Computed values

Crystal; Functional; Remark; Result
a-Hf0.5Lu0.38Al0.12O0.7N0.7; r²SCAN+rVV10; "a learned potential made the glass; this method failed its lab check; its conductivities tend to be low"; "AF thermal conductivity at 100 K 0.369 W m⁻¹ K⁻¹; AF thermal conductivity at 150 K 0.490 W m⁻¹ K⁻¹; AF thermal conductivity at 200 K 0.585 W m⁻¹ K⁻¹; AF thermal conductivity at 250 K 0.655 W m⁻¹ K⁻¹; AF thermal conductivity at 400 K 0.772 W m⁻¹ K⁻¹; AF thermal conductivity at 500 K 0.808 W m⁻¹ K⁻¹"
a-Ga20Ge18S50Se12; r²SCAN+rVV10; "a learned potential made the glass; this method failed its lab check; its conductivities tend to be low"; AF thermal conductivity at 600 K 0.246 W m⁻¹ K⁻¹
amorphous Sn68In16Zn16 oxide; r²SCAN+rVV10; "a learned potential made the glass; this method failed its lab check; its conductivities tend to be low"; "AF thermal conductivity at 100 K 0.437 W m⁻¹ K⁻¹; AF thermal conductivity at 150 K 0.584 W m⁻¹ K⁻¹; AF thermal conductivity at 200 K 0.686 W m⁻¹ K⁻¹; AF thermal conductivity at 250 K 0.758 W m⁻¹ K⁻¹; AF thermal conductivity at 400 K 0.871 W m⁻¹ K⁻¹; AF thermal conductivity at 500 K 0.905 W m⁻¹ K⁻¹"
amorphous 67.5SiO2-25La2O3-7.5ZrO2 (mol%); r²SCAN+rVV10; "a learned potential made the glass; this method failed its lab check; its conductivities tend to be low"; AF thermal conductivity at 600 K 0.737 W m⁻¹ K⁻¹
amorphous 69.5SiO2-19.8Al2O3-10.8CaO (mol%); r²SCAN+rVV10; "a learned potential made the glass; this method failed its lab check; its conductivities tend to be low"; AF thermal conductivity at 600 K 1.14 W m⁻¹ K⁻¹
amorphous 21ZrO2-10SiO2-69TeO2 (mol%); r²SCAN+rVV10; "a learned potential made the glass; this method failed its lab check; its conductivities tend to be low"; AF thermal conductivity at 600 K 0.601 W m⁻¹ K⁻¹
a-Si51H49 (1.983 g/cc); r²SCAN+rVV10; "a learned potential made the glass; this method failed its lab check; its conductivities tend to be low"; "AF thermal conductivity at 100 K 0.329 W m⁻¹ K⁻¹; AF thermal conductivity at 150 K 0.416 W m⁻¹ K⁻¹; AF thermal conductivity at 200 K 0.475 W m⁻¹ K⁻¹; AF thermal conductivity at 250 K 0.517 W m⁻¹ K⁻¹; AF thermal conductivity at 400 K 0.585 W m⁻¹ K⁻¹; AF thermal conductivity at 500 K 0.606 W m⁻¹ K⁻¹"